Calculated properties

formula  symmetry  theory  permittivity at 633 nm (ε1)  permittivity at 633 nm (ε2)
Br6 Ir1 Pb1  C2/m  r2SCAN+rVV10  5.2  0.68